Calculated properties

* beta-CoAl, under 15 GPa pressure: vdW-DF-cx volume per atom 10.6 A^3/atom
* Zr3TiC4 (Pm-3m): DFT (PBE) DOS near E_F (about ±0.4 eV) 0.166 states/eV per atom, formation energy referenced to the Fm-3m phases of ZrC and TiC 65.57 meV per atom
* Fe2ZrF10 (P-6m2): DFT (r2SCAN) largest site-resolved magnetic moment 4.02 μ_B, magnetization 0.00 T, energy gain of the FM state over the most stable alternative spin configuration -120 meV per magnetic atom
* K6PdTe2 (P-62m, no. 189): hybrid DFT (HSE06) computed band gap 1.68 eV
* Na2ZrWN4 (I-4, no. 82), gap: HSE06, wavelength: 589, thickness: 500: r2SCAN with independent particles and HSE06's gap, where absorption reaches 1 per μm (remark: by direct transitions alone, 0.12 eV above the indirect gap) E(α = 1 μm⁻¹) 3.80 eV
* ZrTaTc2 (Fm-3m, no. 225): DFT (r2SCAN) crystallographic density D_x 11.65 g cm⁻³, energy relative to competing phases 4 meV per atom, atomization energy per atom 7.04 eV atom⁻¹, DOS(E_F) 0.77 per eV per atom
* Li3Be2Si2 (R-3m): DFT (r2SCAN) net magnetic moment μ 0.00 μ_B/atom
* CuMnO3 (Cmmm, no. 65): DFT (r2SCAN) crystallographic density D_x 5.72 g cm⁻³, energy relative to competing phases 23 meV per atom, atomization energy per atom 4.61 eV atom⁻¹, DOS(E_F) 0.05 per eV per atom
* Cr3Re (P4/mmm): DFT (PBEsol) computed band gap 0.00 eV
* ordered Cs0.5Rb0.5LuO2 (P-6m2, no. 187): r2SCAN+rVV10 crystallographic density D_x 7.81 g cm⁻³, energy relative to competing phases 2 meV per atom, atomization energy per atom 5.72 eV atom⁻¹
* HfPtSe3Te (Pm), sheet, 2 layers: PBE+D3(BJ) energy of cleavage 0.51 J/m²
* PtVO4 (I41md): DFT (r2SCAN) largest site-resolved magnetic moment 0.84 μ_B, magnetization 0.00 T, energy gain of the FM state over the most stable alternative spin configuration -6 meV per magnetic atom